Calculated properties

CsPo in Pbam
functional: GGA-PBEsol
unit cell volume (8 atoms): 357.6 Å³

rhombohedral ReTi₂N in R-3m, rhombohedral
functional: r2SCAN meta-GGA
cell volume (hexagonal axes, 12 atoms): 150.1 Å³

tetragonal Al₆RhNi₃Nb₂ in I4mm, tetragonal
functional: GGA-PBEsol
cell volume V: 324.5 Å³
number of atoms in the cell: 24
volume per atom: 13.52 Å³

rhombohedral ordered MgS₀.₈Te₀.₂ in R3m, rhombohedral
functional: r2SCAN+D3(BJ)-ATM
unit-cell volume (hexagonal axes, 30 atoms): 729.7 Å³
volume per atom: 24.32 Å³

rhombohedral CoFeSi₄ in R-3m, rhombohedral
functional: GGA-PBE
unit cell volume (hexagonal axes, Z = 3): 232.8 Å³
volume per atom: 12.93 Å³

monoclinic IrNiO₄ in P2/c, monoclinic
functional: r2SCAN+U
cell volume V (Z = 2): 123.6 Å³

orthorhombic GaBi₃O₆ in Cmc2₁, orthorhombic
functional: r2SCANh
volume of the conventional unit cell (40 atoms): 618.0 Å³

monoclinic AlSr₂GeP in P2₁/m, monoclinic
functional: r2SCAN meta-GGA
conventional cell volume: 269.9 Å³
number of atoms in the cell: 10
volume per atom: 26.99 Å³

triclinic Ta₃GaN₆ in P1, triclinic
functional: r2SCAN meta-GGA
unit cell volume (80 atoms): 997.6 Å³
volume per atom: 12.47 Å³

trigonal PuCs₂Cl₆ in P-3m1, trigonal
functional: r2SCAN meta-GGA
volume of the unit cell (9 atoms): 298.2 Å³

NbAu in P4/nmm
functional: MS2
unit cell volume (4 atoms): 69.60 Å³

trigonal B₃P₂Sb in P3m1, trigonal
functional: GGA-PBEsol
conventional cell volume: 162.8 Å³
number of atoms in the cell: 12

rhombohedral ordered Mg₀.₅Cd₁.₅GeTe₁.₅Se₁.₅ in R3m, rhombohedral
functional: r2SCAN+rVV10
cell volume (hexagonal axes): 1026 Å³
number of atoms in the cell: 36

rhombohedral ordered In₀.₆Al₀.₄P in R3m, rhombohedral
functional: GGA-PBEsol
unit cell volume (hexagonal axes, 30 atoms): 698.9 Å³

monoclinic Nb₃IrGa₂O₁₂ in P2₁/c, monoclinic
functional: r2SCAN meta-GGA
unit-cell volume: 398.2 Å³
number of formula units Z: 2
volume per atom: 11.06 Å³

rhombohedral Cu₃Al₂Ge in R-3m, rhombohedral
functional: r2SCAN+SOC
volume of the conventional unit cell (hexagonal axes, 18 atoms): 246.6 Å³

cubic IrSi in P2₁3, cubic
functional: SevenNet-l3i5 (machine-learned potential)
cell volume: 108.0 Å³
number of formula units Z: 4

tetragonal Al₂RuCo in P4/mmm, tetragonal
functional: r2SCAN meta-GGA
cell volume V (Z = 1): 49.68 Å³

tetragonal ordered Ga₀.₂Al₀.₈As in I-4m2, tetragonal
functional: GFN1-xTB (tight binding)
conventional cell volume: 442.8 Å³
number of atoms in the cell: 20

monoclinic Be₂PbBPO₇ in Pc, monoclinic
functional: r2SCAN meta-GGA
conventional cell volume (Z = 2): 241.2 Å³

CrSe2 in Pa-3
functional: HSE06 hybrid DFT
unit cell volume (Z = 4): 229.3 Å³

tetragonal Ga₃P₂As in I-4m2, tetragonal
functional: GFN1-xTB (tight binding)
unit cell volume: 275.4 Å³
number of formula units Z: 2

monoclinic ordered Ge₁.₅Sn₁.₅C in Cm, monoclinic
functional: PET-OMat-S (machine-learned potential)
unit cell volume: 334.7 Å³
number of atoms in the cell: 16

4H-ZnS
functional: GGA-PBE
conventional cell volume (8 atoms): 161.6 Å³